We ran the RPA on a reaction (on r²SCAN's orbitals) on tetragonal Nb$_5$MoSb$_2$ [#132] and found that its energy given off on taking up H2 by the RPA is 0.27 eV per molecule.